Simulation summary

Compound	Space group	System	Method	Remark	Total-energy difference E − E(ordered Fm-3m) [meV/atom]
Ir2HgGa	P42/mmc, #131	-	LAK	doubtful: it includes the strain energy of another functional's geometry	-86.64
Ba2UCrO6	P4/mmm, #123	P4/mmm-type order, 67% pairs of dissimilar atoms	M06-SX	doubtful: it includes the strain energy of another functional's geometry	69.37
ScCu2Zn	Pm-3m, #221	-	AM05	doubtful: it includes the strain energy of another functional's geometry	78.41